Computed values

L12 Cu₃Al, F interstitial defect (Fᵢ) | r2SCAN meta-GGA | binding energy of one added F atom 0.57 eV | volume that one added F atom takes up 16.0 Å³ | change of the cell's net moment with one F atom added 0.00 μB